First-principles data

Mn4CoRu (Cmmm) | r²SCAN | reflectance (450 nm): 60 % | reflectance (550 nm): 58 % | reflectance (633 nm): 60 % | reflectance (650 nm): 60 %